## InHg₂CuS₄ [Pmn2₁, no. 31], electrons
r2SCAN with spin–orbit coupling results
remark: The undoped crystal's own electrons and holes change the coefficient by 10 μV/K or more up to 10¹⁸ per cm³ at 300 K, up to 10¹⁹ at 600 K and up to 10¹⁹ at 900 K, and the second set's often at heavier doping and lower temperature too. Those values hang on the gap, and on giving electrons and holes the same relaxation time. r2SCAN usually makes a gap too narrow. HSE06 gives these bands a gap of 0.73 eV
thermopower S with 1e+18 carriers/cm³ at 900 K: -82 μV K⁻¹
thermopower S with 1e+19 carriers/cm³ at 900 K: -90 μV K⁻¹

## Ga₂MgGeO₆ [C2/c, no. 15]
r2SCAN results
calculated band-gap energy: 2.97 eV

## Sr₃P₂S₈ [R3̄c, no. 167]
r2SCAN and r2SCAN+rVV10 results
static dielectric constant κ: 8.0

## Au₂CaF₈ [I422, no. 97]
r2SCAN results
maximum phonon frequency: 634 cm-1
ω_LO,max at Γ: 631 cm-1
arithmetic mean of the phonon frequencies: 273 cm-1
Debye temperature from the first moment of the phonon density of states: 524 K
largest phonon band gap: 218 cm-1
vibrational zero-point energy: 50.8 meV per atom

## MoNiIr [P21/m]
r2SCAN results
elastic tensor component C44: 106 GPa
elastic tensor component C55: 147 GPa
elastic tensor component C66: 90.3 GPa
elastic tensor component C15: 0.6 GPa
elastic tensor component C25: 6.0 GPa
elastic tensor component C35: -6.3 GPa

## NdTmTe3 [Pnma]
HSE06 results
remark: 4f levels left out
calculated band-gap energy: 0.36 eV

## sodium zinc orthosilicate (Na₂ZnSiO₄) [Pc, no. 7], electrons
HSE06 with spin–orbit coupling results
thermopower S with 1e+18 carriers/cm³ at 900 K: -530 μV K⁻¹
thermopower S with 1e+19 carriers/cm³ at 900 K: -334 μV K⁻¹
thermopower S with 1e+20 carriers/cm³ at 900 K: -152 μV K⁻¹

## TiCO₃ [C2/m, no. 12]
r2SCAN+U+rVV10 results
formation enthalpy: -2.26 eV atom⁻¹

## AgSiP [R3m, no. 160]
r2SCAN results
average partial charge on silver by Bader partitioning: 0.00 e
average partial charge on silicon by Bader partitioning: 1.52 e
average partial charge on phosphorus by Bader partitioning: -1.52 e

## LiNaBrCl [P6₃mc, no. 186]
r2SCAN+rVV10 results
number of electrons in occupied 4p states per Br atom: 5.7
VBM-referenced center of mass of the occupied Br 4p partial DOS: -0.99 eV
number of electrons in occupied 3p states per Cl atom: 5.8
VBM-referenced center of mass of the occupied Cl 3p partial DOS: -0.74 eV

## Ho contact to InAs(100)
r2SCAN with HSE06 band edges results
remark: this method failed a lab check: a barrier's change between two contacts on one III–V crystal; this method failed a lab check: a barrier's change between two nitrides or other such compounds on Si or Ge; 4f levels left out
φ_Bn: -0.42 eV
φ_Bp: 0.67 eV

## Co4PtAl5 [P4/mmm], +2.25% shear strain between [110] and [001]
MS2 results
calculated band-gap energy: 0.00 eV

## Os₆Sr₄O₁₉ [I23, no. 197]
r2SCAN results
net magnetization: 0.00 Bohr magnetons per atom

## Ti2Co2Sn [Cmmm]
r2SCAN results
net magnetization: 0.00 Bohr magnetons per atom

## La8IrGe2 [C2/m]
r2SCAN results
number of electrons in occupied 5d states per La atom: 2.1
occupied La 5d band centre relative to E_F: -1.43 eV
number of electrons in occupied 4f states per La atom: 0.1
occupied La 4f band centre relative to E_F: -1.31 eV
number of electrons in occupied 5d states per Ir atom: 7.9
occupied Ir 5d band centre relative to E_F: -2.85 eV

## CoGa2S4 [I-4], neutral Ga vacancy, site 2c at 0 0.5 0.25, Ga-rich
r2SCAN results
formation energy without structural relaxation: 5.22 eV
change in total magnetization: 1 Bohr magnetons

## Co₅MnTi₄ [P4/mmm, no. 123]
r2SCAN results
Ti 3d PDOS at E_F (states/eV/Ti atom): 0.60
Mn 3d PDOS at E_F (states/eV/Mn atom): 0.17
Co 3d PDOS at E_F (states/eV/Co atom): 0.16

## PtLa₄O₇ [C2/m, no. 12]
HSE06 results
calculated band-gap energy: 2.09 eV

## Ga₂SeSTe [Cc, no. 9], [010]–[001] shear strain: +4.5%
HSE06 results
calculated smallest direct gap: 2.729 eV
hole conductivity effective mass (directional harmonic mean): 0.513 m_e
median optical excitation energy: 5.970 eV

## SrPt5Al2 [Immm]
r2SCAN results
remark: metallic, and in good metals electrons carry most of the heat
B/G: 2.43
P-wave velocity V_P: 4.15 km s⁻¹
transverse elastic wave velocity v_t: 2.14 km s⁻¹
Debye sound velocity v_D: 2.40 km s⁻¹
θ_D: 274 K
minimal lattice thermal conductivity (k_min): 0.69 W/m·K

## InBiSeS₂ [P2₁/m, no. 11]
r2SCAN with spin–orbit coupling results
remark: The undoped crystal's own electrons and holes change the coefficient by 10 μV/K or more up to 10¹⁸ per cm³ at 900 K, and the second set's often at heavier doping and lower temperature too. Those values hang on the gap, and on giving electrons and holes the same relaxation time. r2SCAN usually makes a gap too narrow. HSE06 gives these bands a gap of 1.35 eV
intrinsic conductivity normalised by the relaxation time τ at 600 K: 0.00034 ×10¹⁸ per Ω m s
intrinsic conductivity normalised by the relaxation time τ at 900 K: 0.017 ×10¹⁸ per Ω m s

## Zr5Pb3P [P63/mcm]
r2SCAN results
EFG tensor eigenvalue V_zz for Pb: -28.2 ×10²¹ V/m²
lead electric field gradient (EFG) asymmetry parameter: 0.93
EFG tensor eigenvalue V_zz for P: 0.65 ×10²¹ V/m²
phosphorus electric field gradient (EFG) asymmetry parameter: 0.00

## Bi3OTe3 [P63/m]
r2SCAN+rVV10 results
number of electrons in occupied 6s states per Bi atom: 1.9
occupied Bi 6s band centre relative to E_F: -11.34 eV
number of electrons in occupied 6p states per Bi atom: 2.2
occupied Bi 6p band centre relative to E_F: -4.11 eV
number of electrons in occupied 2p states per O atom: 4.8
occupied O 2p band centre relative to E_F: -4.91 eV

## C₉H₁₀N₄O₂S [P1̄, no. 2]
r2SCAN+rVV10 results
average partial charge on carbon by Bader partitioning: 0.64 e
average partial charge on hydrogen by Bader partitioning: 0.17 e
average partial charge on oxygen by Bader partitioning: -1.22 e
average partial charge on nitrogen by Bader partitioning: -1.31 e
average partial charge on sulfur by Bader partitioning: 0.18 e

## C₅H₉NO₂PbS [P2₁, no. 4]
r2SCAN+rVV10 results
energy above the convex hull: 123 meV per atom
E_coh per atom: 4.41 eV atom⁻¹
crystal density: 3.20 g cm⁻³
formation energy E_f calculated with spin–orbit coupling (SOC): -0.385 eV atom⁻¹

## non-crystalline Ca₀.₄Al₀.₃₃Si₀.₂₇O₁.₄₃₅
r2SCAN+rVV10 results
remark: a learned potential made the glass
average Born effective charge of Al: 2.59 e
average Born effective charge of Ca: 2.35 e
average Born effective charge of O: -1.82 e
average Born effective charge of Si: 2.99 e

## C₄H₄I₂ZnN₂ [Imma, no. 74], P = 6 GPa
rVV10 results
maximum first-shell C–neighbour separation r_max: 1.084 Å
ΔV/V_0: -16.45 %

## RhCs₂Cl₂F₄ [I4/mmm, no. 139]
r2SCAN results
net magnetization: 0.11 Bohr magnetons per atom

## InLiCs₂F₆ [P3̄m1, no. 164]
HSE06 results
remark: without LO-TO splitting
highest Γ-point phonon frequency: 500 cm-1

## CuCoBa₄O₆ [C2/m, no. 12]
PET-OMat-S (machine-learned potential) results
cell volume per atom: 18.2 Å^3/atom

## β-FeP4 [C2/c]
r2SCAN with spin–orbit coupling results
remark: The undoped crystal's own electrons and holes change the coefficient by 10 μV/K or more up to 10¹⁸ per cm³ at 900 K, and the second set's often at heavier doping and lower temperature too. Those values hang on the gap, and on giving electrons and holes the same relaxation time. r2SCAN usually makes a gap too narrow
undoped Seebeck coefficient at 900 K: -123 μV K⁻¹

## scandium sesquiselenide (Sc₂Se₃) [R3̄, no. 148], T = 600 K
r2SCAN results
κ_L ∥ a (within one 100 nm grain): 1.9 W/m·K
lattice thermal conductivity κ_L of an individual 100 nm crystallite along the b axis: 1.9 W/m·K
single-grain lattice thermal conductivity κ_l (c axis, 100 nm grain): 1.3 W/m·K